DFT results

DFT-r2SCAN run on AgPd2Ta in P4/mmm finished: DOS at the Fermi level (SOC included) = 0.54 per eV per atom
r2SCAN+rVV10 run on AuAc4I5 in C2/m finished: DOS at the Fermi level (SOC included) = 0.37 per eV per atom
DFT-r2SCAN run on ZnAuYLa in F-43m finished: DOS at the Fermi level (SOC included) = 0.64 per eV per atom
DFT-r2SCAN run on Au4Mg2YCa in R-3m finished: DOS at the Fermi level (SOC included) = 0.44 per eV per atom
r2SCAN+rVV10 run on Sr5In2Bi6 in Pbam finished: DOS at the Fermi level (SOC included) = 0.05 per eV per atom
DFT-r2SCAN run on In4Au3Sr8N5 in Immm finished: DOS at the Fermi level (SOC included) = 0.17 per eV per atom
DFT-r2SCAN run on PtErGe in Pnma finished: DOS at the Fermi level (SOC included) = 0.38 per eV per atom
DFT-r2SCAN run on CuMoHf2 in P4/mmm finished: DOS at the Fermi level (SOC included) = 0.84 per eV per atom
DFT-r2SCAN run on Zn5Au3La2 in Ibam finished: DOS at the Fermi level (SOC included) = 0.52 per eV per atom
DFT-r2SCAN run on BaSrPt8B2 in P6/mmm finished: DOS at the Fermi level (SOC included) = 0.43 per eV per atom
r2SCAN+U run on NiPtTaO6 in P42nm finished: DOS at the Fermi level (SOC included) = 0.39 per eV per atom
DFT-r2SCAN run on IrNi2Sc4 in R-3m finished: DOS at the Fermi level (SOC included) = 0.43 per eV per atom, atomisation energy per atom including spin-orbit effects = 5.10 eV/atom